Calculated properties

V6RuCu5CaO23 (P21) | r2SCAN+U+rVV10 | site magnetic moment (max.) 1.91 μ_B | net magnetization 0.00 T | energy advantage of parallel spin alignment over the best alternative arrangement -3 meV per magnetic atom
ScCuCe2S5 (Cmc21) | r2SCAN | net magnetization 0.063 T
AgCo2La6 (Immm) | r2SCAN | ρλ product along the least favorable axis 35.8 ×10⁻¹⁶ Ω m²
RuOF (P42/m) | r2SCAN | energy above the convex hull 72 meV per atom | cohesive energy 4.73 eV/atom | mass density 6.53 g/cm3